First-principles data

At the DFT-PBEsol level, Ti2HfVGe4Si4 (space group C222, #21) shows a mean Hf–neighbor distance (10 nearest neighbors) of 2.774 Å.